1. CoNi6Zn3 (P21/m, monoclinic): r²SCAN magnetic moment per atom 0.4 μB/atom